Compound	Space group	Theory	Remark	Total magnetic moment per formula unit [μB]
tetragonal CuCaF4	#140	DFT (r2SCAN)	-	0.00
tetragonal Pd2BaO4	#88	DFT (r2SCAN)	-	1.99
monoclinic Sr2LiGe2	#12	DFT (r2SCAN)	-	0.00
ZrFe2OsB2	Cmmm	PBEsol+SOC	another spin order may be lower	2.16